BaGeP3 (Cmcm, no. 63) by DFT (r2SCAN) => cell volume 1060 Å³, number of formula units Z 8
GaScY2N4 (Pmm2, no. 25) by DFT (r2SCAN) => unit cell volume 101.3 Å³, number of formula units Z 1
Ga2Zr3Hf (Fmm2, no. 42) by DFT (r2SCAN) => volume of the unit cell (24 atoms) 482.9 Å³
Cr3Ti3O (Fd-3m, no. 227) by DFT (PBEsol) => unit cell volume (112 atoms) 1363 Å³, volume per atom 12.17 Å³
CoIrV6 (I4/mmm, no. 139) by DFT (PBEsol) => unit cell volume 202.5 Å³, number of atoms in the cell 16
anatase HfO2 (I41/amd) by DFT (r2SCAN) => unit cell volume (12 atoms) 168.1 Å³
InLiGeSe4 (I-4, no. 82) by GAM => volume of the unit cell 400.2 Å³, number of formula units Z 2, volume per atom 28.59 Å³
Pt4Ta (I4/m, no. 87) by DFT (r2SCAN) => cell volume (Z = 2) 155.8 Å³
Rb2PuO2Br4 (C2/m) by r²SCAN+rVV10 => volume of the unit cell (18 atoms) 538.7 Å³
AgLaSiS4 (I-4, no. 82) by r²SCAN+rVV10 => unit cell volume 308.6 Å³, number of formula units Z 2
NiCoRu2Sr4Si4 (Fmm2, no. 42) by DFT (r2SCAN) => cell volume 1159 Å³, number of atoms in the cell 48, volume per atom 24.15 Å³
LaCuMnGe2 (I-4m2) by hybrid DFT (HSE06) (remark: doubtful) => conventional cell volume 193.8 Å³, number of atoms in the cell 10, volume per atom 19.38 Å³
Zr3Mo3BP2 (P-62m) by DFT (r2SCAN) => volume of the unit cell 139.0 Å³, number of formula units Z 1
magnesium boron nitride (P4/mmm, no. 123) by DFT (r2SCAN) => cell volume V (7 atoms) 74.62 Å³
AlFe2Mo (Fm-3m, no. 225) by SevenNet-l3i5 (machine-learned potential) => cell volume V (16 atoms) 200.7 Å³, volume per atom 12.54 Å³
R8 germanium by DFT (PBE) => unit-cell volume (hexagonal axes) 519.0 Å³, number of atoms in the cell 24, volume per atom 21.62 Å³
nickel subsulfide (R32, no. 155) by PBE+U => conventional cell volume (hexagonal axes, 15 atoms) 242.1 Å³
Sr4InGa5Si2 (Imm2) by r²SCAN+D3(BJ)-ATM => volume of the conventional unit cell (24 atoms) 608.3 Å³
RhScCa2O6 (P21/c, no. 14) by DFT (r2SCAN) => cell volume V 235.4 Å³, number of formula units Z 2, volume per atom 11.77 Å³
GaMgF5 (C2/c, no. 15) by r²SCAN+rVV10 => unit cell volume (Z = 4) 324.8 Å³
HfSnO4 (Cmmm) by DFT (PBEsol) => unit cell volume (12 atoms) 148.4 Å³
Al3CO2 (P3) by r²SCAN+rVV10 => cell volume V (72 atoms) 747.4 Å³
TiHf3S6Se2 (C2/m, no. 12) by rev-vdW-DF2 => unit cell volume (24 atoms) 525.7 Å³
Z-phase CrNbN by PET-MAD-S 1.6 (machine-learned potential) => unit cell volume (Z = 2) 67.05 Å³